Task: estimate the r2SCAN result for the (100) surface plane of Al7Mg2Ca3 (C2/m) (t_film = 4.6 Å).
Answer: work function 3.43 eV

Task: estimate the PBEsol result for the (100) surface plane of Sn2RhZnSr (P4/nmm) (t_film = 4.6 Å).
Answer: work function 3.46 eV

Task: estimate the r2SCAN result for the (110) surface plane of InCo2Y2 (Cmmm) (top layer Y, then Co).
Answer: work function 3.01 eV

Q: What does r2SCAN give for the (100) surface plane of Mg23La6Sb (Fm-3m) (top layer 4 Mg, then La4Mg3Sb)?
A: The work function is 3.71 eV.

Q: What does r²SCAN+rVV10 give for an ultrathin sheet of ScTeSe4 (C2/m) (layer count 1)?
A: The work function is 6.14 eV.

Q: What does r²SCAN+rVV10 give for the (100) surface plane of BiSr2GeS5 (Cmc21) (top layer BiSr2GeS5, then BiSr2GeS5)?
A: The work function is 4.64 eV.

Task: estimate the r2SCAN result for the (01-18) surface of Nd2Ni2S (R-3m).
Answer: work function 3.27 eV

Q: What does r2SCAN give for the (10-10) surface plane of MnScGe (P-62m) (top layer Mn, then MnScGe, Mn, Ge and Sc)?
A: The work function is 3.70 eV.

Task: estimate the r2SCAN result for the (110) surface of Nb3Bi (Pm-3n) (ending in Nb over Nb and Nb).
Answer: work function 3.58 eV

Q: What does r2SCAN give for the (100) surface of YCr2Al20 (Fd-3m) (ending in 4 Al over Al)?
A: The work function is 4.34 eV.

Task: estimate the PBEsol result for the (111) surface plane of InCuLa2 (Fm-3m).
Answer: work function 2.89 eV

Task: estimate the optB88-vdW result for the (10-10) surface plane of Pd2LaMg (R-3m) (t_film = 7.8 Å).
Answer: work function 2.88 eV

Task: estimate the rev-vdW-DF2 result for the (0001) surface plane of Al4Ir2Mn (R-3m) (t_film = 13.4 Å).
Answer: work function 4.32 eV

Task: estimate the PBEsol result for the (010) surface plane of ZnZr2Si (Amm2) (t_film = 9.5 Å).
Answer: work function 3.81 eV

Q: What does r²SCAN+rVV10 give for the (11-24) surface plane of CuBaSi (P63/mmc)?
A: The work function is 2.93 eV.

Task: estimate the r2SCAN result for the (100) surface plane of CoZr2P (P21/m) (top layer P, then Zr).
Answer: work function 3.93 eV

Q: What does r2SCAN give for the (101) surface plane of SnFeZnO4 (Imma) (top layer a half layer of Fe, then Zn)?
A: The work function is 3.42 eV.

Q: What does r2SCAN give for the (112) surface plane of SnVIr2 (I4/mmm)?
A: The work function is 4.53 eV.

Q: What does r2SCAN give for the (010) surface plane of ReMoTa4N4 (Cmmm)?
A: The work function is 2.64 eV.

Task: estimate the PBEsol result for the (010) surface of Ba2CaTaO6 (C2/m) (8.9 Å film).
Answer: work function 5.67 eV

Q: What does r2SCAN give for the (111) surface plane of TiMn2Si (P4/mmm)?
A: The work function is 4.26 eV.

Task: estimate the r2SCAN result for the (210) surface of PtSi2 (Fm-3m).
Answer: work function 4.94 eV

Task: estimate the r2SCAN result for the (100) surface plane of Pd5MgAs (P4/mmm) (top layer Pd3As, then MgPd2).
Answer: work function 4.85 eV

Task: estimate the r2SCAN result for the (110) surface plane of Pd2Sc3Mg (P4/mmm) (t_film = 11.9 Å).
Answer: work function 3.64 eV